With MACE-MPA-0 (machine-learned potential), we obtain for MgLaPtIn3 (Pmma) a cell volume of 285.0 Å³ and a number of atoms in the cell of 12.
Calculations on WGeSi (Cmcm) with PBE yield a cell volume (12 atoms) of 174.6 Å³.